{"formula": "EuMnSbF", "sg": "Pmmn", "case": "at 3 GPa", "xc": "DFT (PBEsol)", "wavenumber of the lowest-lying optical phonon at the Brillouin zone centre (negative if imaginary) [1/cm]": 59.63}
{"formula": "Mo3S3Se2Te", "sg": "No. 156", "xc": "r2SCAN+rVV10", "wavenumber of the lowest-lying optical phonon at the Brillouin zone centre (negative if imaginary) [1/cm]": 16.40}
{"formula": "BaMo2O4", "sg": "No. 141", "case": "on the lattice of CaMo2O4", "xc": "DFT (PBEsol)", "wavenumber of the lowest-lying optical phonon at the Brillouin zone centre (negative if imaginary) [1/cm]": -332.4}
{"formula": "HfCuIn", "sg": "No. 194", "xc": "MACE-MPA-0 (machine-learned potential)", "wavenumber of the lowest-lying optical phonon at the Brillouin zone centre (negative if imaginary) [1/cm]": -62.29}
{"formula": "ZrGa2Ge", "sg": "No. 139", "xc": "PET-OMAD-S (machine-learned potential)", "wavenumber of the lowest-lying optical phonon at the Brillouin zone centre (negative if imaginary) [1/cm]": 83.62}
{"formula": "Ru3Zn", "sg": "No. 187", "case": "-1% biaxial strain in the (10-10) plane", "xc": "r2SCAN meta-GGA", "wavenumber of the lowest-lying optical phonon at the Brillouin zone centre (negative if imaginary) [1/cm]": 102.2}
{"formula": "Ba2HgO3", "sg": "No. 166", "xc": "MACE-MPA-0 (machine-learned potential)", "wavenumber of the lowest-lying optical phonon at the Brillouin zone centre (negative if imaginary) [1/cm]": 42.32}
{"formula": "In2S2Se", "sg": "R-3m", "xc": "r2SCAN+D3(BJ)", "wavenumber of the lowest-lying optical phonon at the Brillouin zone centre (negative if imaginary) [1/cm]": -50.40}
{"formula": "ordered AlP0.2As0.8", "sg": "No. 119", "xc": "DFT (PBEsol)", "wavenumber of the lowest-lying optical phonon at the Brillouin zone centre (negative if imaginary) [1/cm]": 72.08, "average ε∞": 9.255, "static refractive index n(0) averaged over directions": 3.042}
{"formula": "Ag5BiF8", "sg": "No. 12", "case": "on the lattice of Ag5InF8", "xc": "DFT (PBEsol)", "wavenumber of the lowest-lying optical phonon at the Brillouin zone centre (negative if imaginary) [1/cm]": -43.77}
{"formula": "orthorhombic BeSiN2", "sg": "Pna21", "case": "at 10 GPa", "xc": "DFT (PBEsol)", "wavenumber of the lowest-lying optical phonon at the Brillouin zone centre (negative if imaginary) [1/cm]": 287.0, "average ε∞": 4.573, "static refractive index n(0) averaged over directions": 2.139}
{"formula": "ordered La2Si1.5Ge0.5O7", "sg": "No. 6", "case": "on the lattice of Y4Si3GeO14", "xc": "DFT (PBEsol)", "wavenumber of the lowest-lying optical phonon at the Brillouin zone centre (negative if imaginary) [1/cm]": 39.28, "average ε∞": 3.622, "static refractive index n(0) averaged over directions": 1.903}
{"formula": "Mg2GeSe4", "sg": "No. 227", "case": "at 3 GPa", "xc": "r2SCAN meta-GGA", "wavenumber of the lowest-lying optical phonon at the Brillouin zone centre (negative if imaginary) [1/cm]": 63.90}
{"formula": "ordered KSnP0.5Sb0.5", "sg": "No. 156", "case": "on the lattice of Rb2Sn2PSb", "xc": "HSE06 hybrid DFT", "wavenumber of the lowest-lying optical phonon at the Brillouin zone centre (negative if imaginary) [1/cm]": 29.00}
{"formula": "KLiZnSe2", "sg": "I-4m2", "xc": "DFT (PBEsol)", "wavenumber of the lowest-lying optical phonon at the Brillouin zone centre (negative if imaginary) [1/cm]": 77.47, "average ε∞": 5.313, "orientation-averaged phonon thermal conductivity at 300 K [W m⁻¹ K⁻¹]": 2.080, "κL (⊥ c, 300 K) [W m⁻¹ K⁻¹]": 2.657, "c-axis lattice thermal conductivity at 300 K [W m⁻¹ K⁻¹]": 0.925, "directionally averaged lattice thermal conductivity at 300 K without isotope scattering [W m⁻¹ K⁻¹]": 2.135}
{"formula": "Co2PbGe2", "sg": "No. 164", "xc": "HSE06 hybrid DFT", "wavenumber of the lowest-lying optical phonon at the Brillouin zone centre (negative if imaginary) [1/cm]": 30.77}
{"formula": "ZnC4H4SeS3", "sg": "No. 1", "case": "at 2 GPa", "xc": "DFT (PBEsol)", "wavenumber of the lowest-lying optical phonon at the Brillouin zone centre (negative if imaginary) [1/cm]": 31.58, "average ε∞": 4.419, "static refractive index n(0) averaged over directions": 2.102}
{"formula": "Mg2Zn4S2TeSe3", "sg": "No. 5", "xc": "r2SCAN meta-GGA", "wavenumber of the lowest-lying optical phonon at the Brillouin zone centre (negative if imaginary) [1/cm]": 61.97, "average ε∞": 5.586, "static refractive index n(0) averaged over directions": 2.364}
{"formula": "ordered Hf0.75Ti0.25O2", "sg": "No. 71", "xc": "DFT (PBEsol)", "wavenumber of the lowest-lying optical phonon at the Brillouin zone centre (negative if imaginary) [1/cm]": 52.31, "average ε∞": 5.475, "static refractive index n(0) averaged over directions": 2.340}
{"formula": "In2Se5S", "sg": "P1", "xc": "r2SCAN+D3(BJ)", "wavenumber of the lowest-lying optical phonon at the Brillouin zone centre (negative if imaginary) [1/cm]": 37.25}
{"formula": "Ga2AlB2N5", "sg": "R3m", "xc": "r2SCAN meta-GGA", "wavenumber of the lowest-lying optical phonon at the Brillouin zone centre (negative if imaginary) [1/cm]": 97.58}
{"formula": "NiAlGa", "sg": "No. 38", "case": "on the lattice of NiZnGa", "xc": "PET-OMat-S (machine-learned potential)", "wavenumber of the lowest-lying optical phonon at the Brillouin zone centre (negative if imaginary) [1/cm]": 81.29}
{"formula": "Na6OS2", "sg": "P-3m1", "xc": "HSE06 hybrid DFT", "wavenumber of the lowest-lying optical phonon at the Brillouin zone centre (negative if imaginary) [1/cm]": -82.98}
{"formula": "ordered ZnGe0.5Si0.5N2", "sg": "No. 82", "xc": "PET-OMAD-S (machine-learned potential)", "wavenumber of the lowest-lying optical phonon at the Brillouin zone centre (negative if imaginary) [1/cm]": 169.0}